Simulation summary

Within r2SCAN, Al5Mn2Sc [I4/mmm, #139] is found to have an elastic modulus c11 of 177 GPa, an elastic modulus c12 of 36.1 GPa, an elastic modulus c13 of 39.7 GPa, an elastic modulus c33 of 183 GPa, an elastic modulus c44 of 92.5 GPa and an elastic modulus c66 of 92.7 GPa.
Within r²SCAN with HSE06 band edges, interstitial O in Y2Mo3O12 [Pba2] is found to have a no. of unpaired e⁻ (charge +2) of 0.00, a no. of unpaired e⁻ (charge +1) of 1, a no. of unpaired e⁻ (charge 0) of 0.00 and a no. of unpaired e⁻ (charge -2) of 0.00.
Within LDA, MgPbPF [P4/nmm, #129] is found to have a C33 of 74.14 GPa, a C44 of 21.22 GPa and an isotropic Poisson ratio (VRH) of 0.319.
Within r2SCAN, Al2MgSeSTe2 [P1, #1] is found to have a computed lowest direct band-gap energy E_dir of 2.443 eV.
BiIn2 [Immm, #71] was studied in r²SCAN+rVV10, where its unscreened Drude ħω_p equals 8.51 eV, its minimum unscreened ħω_p over polarizations equals 6.67 eV, its position of the lowest plasmon resonance equals 12.01 eV, its −Re(ε)/Im(ε) at a wavelength of 633 nm equals 1.3, its total solar absorptance of an opaque surface equals 18 % and its daylight transmittance of a 10 nm film equals 18 %.
Within LDA, ZnSr2Ba2 [P4/mmm, #123] is found to have a computed VBM–CBM gap of 0.0 eV.
Pt3Mn2Sr [P6/mmm, #191] was studied in r2SCAN (remark: metallic, and in good metals electrons carry most of the heat), where its bulk-to-shear modulus ratio equals 2.07, its longitudinal speed of sound equals 4.16 km s⁻¹, its shear wave velocity equals 2.25 km s⁻¹, its average speed of sound equals 2.52 km s⁻¹, its Debye temperature TD equals 282 K and its amorphous limit of the lattice thermal conductivity equals 0.68 W/m·K.
Within HSE06, a neutral Cd vacancy (site 1 of 3) in ZnCd5S3Se3 [R3, #146] (supercell of 24 atoms) (remark: doubtful: the moment doesn't fit the electron count, so bands are partly filled on this k-mesh) is found to have a computed largest Eg near the Fermi energy of 1.356 eV, a computed E_LUMO − E_HOMO of 0.000 eV, a total spin magnetic moment of the cell of 1 Bohr magnetons and a maximum local spin moment of 0.245 Bohr magnetons.